First-principles data

crystal  symmetry  system  method  remark  result
MnNbO₆P₂  P6̄c2  -  r2SCAN+U+rVV10  -  volumetric mass density 4.34 g/cm3; E_compound − E_competing phases 331 meV per atom
IMoO₆Rb  Pna2₁  oxygen vacancy defect (Vac(O)), Wyck. 4a, frac. coords. 0.06 0.52 0.97  r2SCAN with HSE06 band edges  further charges may be stable  (+/2+) double donor level above the valence band 2.62 eV; (+/2+) double donor level below the conduction band 1.13 eV
diamond-cubic C  Fd3̄m  diffusion of interstitial potassium, 1+ charge state  r²SCAN  -  3D migration energy barrier E_m 2.43 eV
TlCdZrF7  Cmcm  -  r²SCAN  -  bulk modulus B 64.3 GPa
PbCdIn2Br6  P4mm  -  r2SCAN+rVV10  -  energy offset between the first and second valence bands 0.34 eV
GeSr₃Te₄  Pmn2₁  -  r2SCAN+rVV10  -  rms displacement of Te along the a axis at 298 K 0.121 Å; rms displacement u_rms of Te along [010] at T = 298 K 0.120 Å; rms thermal displacement of Te atoms parallel to c at 298 K 0.120 Å
Ga₃Mg₃Rh₂Ru  P6̄2m  -  r²SCAN  -  Ru 4d partial density of states at the Fermi level per eV per Ru atom 0.61; Rh 4d partial density of states at the Fermi level per eV per Rh atom 0.38; Ga 4s partial density of states at the Fermi level per eV per Ga atom 0.070; Ga 4p partial density of states at the Fermi level per eV per Ga atom 0.40
GaNiO₄Sc  Imma  calculated at 600 K  r2SCAN+U  -  50% quantile of the κ_L-weighted phonon frequency distribution for a 100 nm grain size 103 cm^-1; 90% quantile of the κ_L-weighted phonon frequency distribution for a 100 nm grain size 280 cm^-1
LaNiIn  P-62m  -  r²SCAN  -  λ at the reflectance dip 520 nm; reflectance R(λ_dip) 51 %
Fm-3m Ag(100) on P21/c Ag2SiS3(001)  -  -  r2SCAN+rVV10  -  shortest nearest-neighbor distance across the interface 2.76 Å; interface dipole potential -0.279 eV
Cu₄In₂TiZn  P4/mmm  -  r²SCAN  -  shear modulus G 41.2 GPa; E-modulus 111 GPa; Poisson's ratio σ 0.34; volumetric mass density 8.35 g/cm3; bulk modulus B 119 GPa; universal anisotropy index A^U 2.1
CaPtYZn  Amm2  -  r²SCAN  -  average QTAIM charge of Ca 1.34 e; average QTAIM charge of Y 1.62 e; average QTAIM charge of Pt -2.06 e; average QTAIM charge of Zn -0.90 e
ErNi₂P₂  I4/mmm  -  r²SCAN  -  Drude plasma energy 4.3 eV; square root of the mean-square Fermi velocity 0.56 ×10⁶ m/s; electronic density of states N(E_F) for both spin directions 0.31 per eV per atom; electron–phonon mass-enhancement parameter λ 0.28; transport electron-phonon coupling constant 0.31; phonon energy at 50% of the integrated transport EPC strength λ_tr 19 meV
NbMo2O6  P42nm  -  HSE  -  largest sphere-integrated Mo moment magnitude 1.62 Bohr magnetons
Zr5BSb3  P63/mcm  -  r²SCAN  -  V/N 20.1 Å³ per atom
Ca₂PdRuSn₄  Amm2  -  r²SCAN  -  real relative permittivity (n² − k²) at 633 nm 2.7; dielectric loss factor ε″ at 633 nm wavelength 15
AlAuS₂  I4/mcm  -  GGA-PBEsol  -  lowest ω_opt(Γ) (< 0 if imaginary) -224.5 cm^-1
ordered Mg₀.₇₅Hg₀.₂₅Se  P4̄3m  mercury-on-magnesium antisite defect (Hg(Mg)), defect formation energy minimized over growth conditions  r2SCAN+rVV10 with HSE06 band edges  further charges may be stable  ΔH_f (E_F = E_VBM + E_g/2) 0.07 eV
Nb5Ni  Cmmm  -  r²SCAN  -  E_f 0.03 eV per atom
K2MgBrClI2  Immm  -  HSE  -  E_f -1.74 eV per atom
Nb11W  Immm  at 5 GPa  PET-MAD-S 1.6 (machine-learned potential)  -  V/N 17.3 Å³ per atom
C18H18N4O10S2  P-1  -  r2SCAN+rVV10  -  effective mass of electrons 3.60 m_0
AlAsSb (Sb content 12.5%)/AlGaAs (Al content 25%) heterojunction on AlAs₀.₈₇₅Sb₀.₁₂₅(001)  -  -  HSE06 + SOC  -  conduction band offset ΔE_c (positive if lower in AlAs₀.₈₇₅Sb₀.₁₂₅) -0.056 eV; valence band offset ΔE_v (positive if lower in Al₀.₂₅Ga₀.₇₅As) -0.247 eV; calculated bandgap of AlAs₀.₈₇₅Sb₀.₁₂₅ 1.745 eV; calculated bandgap of Al₀.₂₅Ga₀.₇₅As 1.441 eV
beta-GaSe  -  calculated at 300 K  r2SCAN+rVV10  -  median group velocity of heat-carrying phonons along the direction of highest thermal conductivity 1.8 km s⁻¹; median relaxation time τ of the heat carriers in the direction of maximum thermal conductivity 50 ps